DFT results

Gd3BiO3 (space group C2/m, #12), evaluated at temperature T = 300 K | r²SCAN | median phonon group velocity (heat-carrying modes, κ_max direction): 1.6 km/s | median lifetime of the phonons responsible for heat conduction along the easiest heat-flow direction: 11 ps
δ1-LiZnPO4 | r²SCAN | ratio of bulk modulus to shear modulus: 1.87 | longitudinal sound velocity: 5.45 km/s | transverse elastic wave velocity vt: 3.05 km/s | average speed of sound: 3.39 km/s | T_Debye: 444 K | minimum lattice contribution to the thermal conductivity: 1.2 W/mK